crystal	space group	case	functional	remark	result
tetragonal Ag₂Ni₅Zr	I4/mmm	-	LDA (VWN)	-	DOS within ~0.2 eV of E_F 0.588 states/eV per atom
rhombohedral TiVCN	R3m	-	DFT-PBEsol	-	DOS within ~0.2 eV of E_F 0.410 states/eV per atom; avg. Fermi velocity v_F 4.386 10⁵ m/s; ħω_p (directional average) 5.108 eV; ħω_p,ab 5.499 eV; ω_p ∥ c 4.219 eV; ρ_0λ averaged over transport directions 9.296 10⁻¹⁶ Ω m²
monoclinic In₂Ni₃Pd₂	C2/m	strained +4.5% in shear between [100] and [010]	TASK	-	DOS within ~0.2 eV of E_F 0.614 states/eV per atom
cubic AlCoIrHf	F-43m	(1 1 0) facet, 4.3 Å thin film	DFT-PBEsol	-	DOS within ~0.2 eV of E_F 0.560 states/eV per atom; largest atomic spin magnetic moment 0.000 μB
SrAg2Al	R3m	on the lattice of SrAg2Zn	DFT (r2SCAN)	-	DOS within ~0.2 eV of E_F 0.496 states/eV per atom; avg. Fermi velocity v_F 6.716 10⁵ m/s; ħω_p (directional average) 5.610 eV; ħω_p,ab 6.633 eV; ω_p ∥ c 2.531 eV; ρ_0λ averaged over transport directions 13.01 10⁻¹⁶ Ω m²
hexagonal PbAuPr	P6₃mc	-	PBEsol+SOC	-	DOS within ~0.2 eV of E_F 2.400 states/eV per atom; largest atomic spin magnetic moment 1.974 μB; largest absolute orbital contribution to an atom's magnetic moment 1.856 μB
hexagonal Hf₂Si	P6₃/mmc	-	vdW-DF3-opt2	-	DOS within ~0.2 eV of E_F 0.458 states/eV per atom
W2NbAl	P42/mmc	-	DFT (r2SCAN)	doubtful	DOS within ~0.2 eV of E_F 0.443 states/eV per atom
tetragonal Ru₃Zr₅	P4/mmm	ε = -2.25% along [110], all other strain components zero	DFT-PBEsol	-	DOS within ~0.2 eV of E_F 0.689 states/eV per atom; strain-induced change in total energy 7.484 meV atom⁻¹; longitudinal stress in uniaxial tension (+) or compression (−) -6.006 GPa
CrB-type CaSi	Cmcm	-3% uniaxial strain along [100]	DFT-PBEsol	-	DOS within ~0.2 eV of E_F 0.483 states/eV per atom; avg. Fermi velocity v_F 3.975 10⁵ m/s; ħω_p (directional average) 3.216 eV; ρ_0λ averaged over transport directions 22.91 10⁻¹⁶ Ω m²; strain-induced change in total energy 5.291 meV atom⁻¹; longitudinal stress in uniaxial tension (+) or compression (−) -2.498 GPa
tetragonal MnPb₂O₂Cl₂	I4/mmm	-	LDA+U	-	DOS within ~0.2 eV of E_F 0.076 states/eV per atom; spin polarization near the Fermi level 32.57 %; largest atomic spin magnetic moment 4.474 μB
cubic SnSc₄Te₃	Pm-3m	-	GAM	-	DOS within ~0.2 eV of E_F 0.549 states/eV per atom; arithmetic mean of the Voigt and Reuss shear moduli 24.27 GPa; E_Hill 63.35 GPa; C11 128.0 GPa; C12 17.30 GPa; C44 12.92 GPa
tetragonal Ru₃MnV₂	P4/mmm	-	hybrid DFT (HSE06)	not the ground state	DOS within ~0.2 eV of E_F 0.354 states/eV per atom; spin polarization near the Fermi level 58.10 %; largest atomic spin magnetic moment 4.100 μB
MnP-type WP	Pnma	-	MS0	-	DOS within ~0.2 eV of E_F 0.368 states/eV per atom
cubic Co₂Mg	Fd-3m	moments at tetrahedral angles	DFT (LDA)	-	DOS within ~0.2 eV of E_F 1.614 states/eV per atom; largest atomic spin magnetic moment 0.506 μB; E − E(parallel-spin start) 66.56 meV per Co atom
LaTeSe2O	P4/nmm	-	r2SCAN+rVV10	-	DOS within ~0.2 eV of E_F 0.150 states/eV per atom
cubic AlAu₂	Fm-3m	(1 1 0) facet, 8.5 Å thin film	hybrid DFT (HSE06)	-	DOS within ~0.2 eV of E_F 0.304 states/eV per atom
Mo2Ru3	I4/mmm	-	r2SCAN-L	-	DOS within ~0.2 eV of E_F 1.205 states/eV per atom
tetragonal NiAg₈	I4/mmm	ε_biax = +3% in the (001) plane, all other strains zero	HSE12	doubtful	DOS within ~0.2 eV of E_F 0.229 states/eV per atom
rock-salt VN	-	external pressure of 12 GPa	DFT-PBEsol	-	DOS within ~0.2 eV of E_F 0.753 states/eV per atom; avg. Fermi velocity v_F 4.787 10⁵ m/s
tetragonal AgPdSc₂	P4/mmm	-	vdW-DF3-opt2	-	DOS within ~0.2 eV of E_F 0.866 states/eV per atom; avg. Fermi velocity v_F 4.413 10⁵ m/s
Y4SnTe4	C2/m	+1.5% biaxial strain in the (100) plane	OFR2	-	DOS within ~0.2 eV of E_F 0.065 states/eV per atom
tetragonal CdAgSeF	P4/nmm	-	SCAN	-	DOS within ~0.2 eV of E_F 0.119 states/eV per atom
cubic AlCuPdRh	F-43m	-	mBEEF	-	DOS within ~0.2 eV of E_F 0.313 states/eV per atom; avg. Fermi velocity v_F 5.823 10⁵ m/s
cubic CuCo₂Nb	Fm-3m	-	DFT-PBEsol	-	DOS within ~0.2 eV of E_F 0.379 states/eV per atom; avg. Fermi velocity v_F 3.481 10⁵ m/s
YCuAl	C2/m	-	vdW-DF2	-	DOS within ~0.2 eV of E_F 0.643 states/eV per atom
monoclinic Ga₃AuCa₂	Cm	-	HSEsol+SOC	-	DOS within ~0.2 eV of E_F 0.332 states/eV per atom
TiPtAl2	P4/mmm	-	hybrid DFT (HSE06)	-	DOS within ~0.2 eV of E_F 0.266 states/eV per atom; avg. Fermi velocity v_F 5.931 10⁵ m/s
tetragonal InIr₃	I4/mmm	-	hybrid DFT (HSE06)	-	DOS within ~0.2 eV of E_F 0.290 states/eV per atom; avg. Fermi velocity v_F 4.390 10⁵ m/s
orthorhombic V₅Ge	Cmmm	biaxial ε_∥ = -0.75%, (100) plane	mBEEF	-	DOS within ~0.2 eV of E_F 0.851 states/eV per atom
rhombohedral Pd₃Fe	R-3m	(11-20) facet, 4.1 Å thin film	hybrid DFT (HSE06)	doubtful: the cells may be in different spin or electronic states, so their differences needn't come from the stated change	DOS within ~0.2 eV of E_F 0.336 states/eV per atom; spin polarization near the Fermi level -26.41 %; largest atomic spin magnetic moment 3.483 μB
trigonal PtWZrS₆	P3m1	-	r2SCAN+rVV10	-	DOS within ~0.2 eV of E_F 0.195 states/eV per atom